{"compound": "Pd2Sb", "space_group": "Cmc21", "method": "DFT-r2SCAN", "volume of the unit cell (Z = 8) [Å³]": 422.2}
{"compound": "HfPdF8", "space_group": "C2/m, #12", "method": "r²SCAN+rVV10", "volume of the unit cell (Z = 2) [Å³]": 250.2}
{"compound": "Sn3Se4S2", "space_group": "P-1, #2", "method": "r²SCAN+D3(BJ)", "volume of the unit cell (Z = 1) [Å³]": 227.2, "volume per atom [Å³]": 25.25}
{"compound": "CrMoP2", "space_group": "Pmn21, #31", "method": "DFT-r2SCAN", "volume of the unit cell [Å³]": 112.5, "number of formula units Z": 2, "volume per atom [Å³]": 14.06}
{"compound": "LiFePd2", "space_group": "Fm-3m", "method": "DFT-PBE", "volume of the unit cell [Å³]": 220.2, "number of atoms in the cell": 16}
{"compound": "Sn3CdPb2Se6", "space_group": "C2/m, #12", "method": "DFT (LDA)", "volume of the unit cell (24 atoms) [Å³]": 628.1}
{"compound": "rock-salt YN", "space_group": "Fm-3m", "method": "DFT-PBEsol", "volume of the unit cell (Z = 4) [Å³]": 114.4}
{"compound": "ZrRu3C", "space_group": "Pm-3m", "method": "PBE+rVV10L", "volume of the unit cell (5 atoms) [Å³]": 67.87}
{"compound": "RbPN2", "space_group": "Fd-3m, #227", "method": "GAM", "volume of the unit cell (Z = 8) [Å³]": 424.4}
{"compound": "SrZn2", "space_group": "Fd-3m", "method": "PET-OMAD-S (machine-learned potential)", "volume of the unit cell [Å³]": 515.8, "number of atoms in the cell": 24}
{"compound": "LiCaCO3F", "space_group": "P-6m2", "method": "DFT-r2SCAN", "volume of the unit cell (Z = 1) [Å³]": 91.08, "volume per atom [Å³]": 13.01}
{"compound": "Cs2Mg2KTlTe4", "space_group": "Cm", "method": "DFT-r2SCAN", "volume of the unit cell (Z = 2) [Å³]": 840.5, "volume per atom [Å³]": 42.02}
{"compound": "Sn2CuBaS4", "space_group": "Cmcm, #63", "method": "DFT-r2SCAN", "volume of the unit cell (32 atoms) [Å³]": 753.9, "volume per atom [Å³]": 23.56}
{"compound": "SrCdSCl2", "space_group": "P2/m", "method": "rev-vdW-DF2", "volume of the unit cell [Å³]": 262.4, "number of atoms in the cell": 10, "volume per atom [Å³]": 26.24}
{"compound": "MoWNb", "space_group": "Fmm2, #42", "method": "DFT-PBEsol", "volume of the unit cell [Å³]": 193.1, "number of formula units Z": 4, "volume per atom [Å³]": 16.09}
{"compound": "Ga8SeS7", "space_group": "Cm, #8", "method": "PET-MAD-S 1.6+D3(BJ) (machine-learned potential)", "volume of the unit cell [Å³]": 695.5, "number of formula units Z": 2}